Q: What does r2SCAN+rVV10 give for ordered Mg₀.₅Hg₀.₅Se (C2/m)?
A: The elastic constant (C46) is 1.7 GPa.

Task: estimate the r2SCAN+rVV10 result for InBi (001) deposited on ZnSe (100) (remark: this method failed a lab check: work of separation).
Answer: work of separation 0.29 J/m²